Simulation summary

trigonal bismuth titanium tantalum oxide (BiTiTaO₆) (space group P3̄1c) by DFT (r2SCAN) => average Bader charge of Bi 2.13 e, average Bader charge of Ti 2.34 e, average Bader charge of Ta 3.00 e, average Bader charge of O -1.24 e
hexagonal chromium iron arsenide (CrFeAs) (space group P6̄2m), double counting: fixed, kelvin: 600 by PBEsol+DMFT at 600 K with a fixed double counting => magnetic-ion PDOS normalized to the total DOS at the poorer DMFT gap edge (0 when the gap is absent or determined by a wide band) 0.00 %
orthorhombic BaGe₄Rh₂S₆ (space group Pbca), (010) facet, terminated by a half layer of Ba, with S beneath by DFT (r2SCAN) => E_surf 0.71 J m⁻²
tetragonal La₂RhGa₁₀ intermetallic (space group I4/mmm) by DFT (r2SCAN) => ε″ (interband, 0.5 eV) 99, ε″ (interband, 0.75 eV) 63, ε″ (interband, 1 eV) 34, ε″ (interband, 1.25 eV) 30, ε″ (interband, 1.5 eV) 31, ε″ (interband, 2 eV) 29
trigonal scandium copper antimonide (ScCuSb) (space group P3m1) by DFT (r2SCAN) => volume 19.4 A^3/atom
Cu2HgSiTe3Se (space group Cm), Cu vacancy by r2SCAN+rVV10 with HSE06 band edges => trap level Et − Ev (0/1−) 0.02 eV, trap depth Ec − Et (0/1−) 0.68 eV
rhombohedral strontium gallium phosphide (SrGa₂P₂) (space group R3̄m) by HSE06 + SOC => a-axis electrical conductivity per relaxation time σ/τ of the undoped material at room temperature 3.4e-05 ×10¹⁸ per Ω m s, a-axis electrical conductivity per relaxation time σ/τ of the undoped material at 600 K 0.022 ×10¹⁸ per Ω m s, a-axis electrical conductivity per relaxation time σ/τ of the undoped material at 900 K 0.24 ×10¹⁸ per Ω m s, intrinsic σ/τ along c at room temperature 6.6e-05 ×10¹⁸ per Ω m s, intrinsic σ/τ along c at 600 K 0.039 ×10¹⁸ per Ω m s, intrinsic σ/τ along c at 900 K 0.41 ×10¹⁸ per Ω m s
Sc2Zr2CBi2 (space group I4/mmm) by DFT (r2SCAN) => real part of the dielectric function at 633 nm 6.2, imaginary part of the dielectric function at 633 nm 11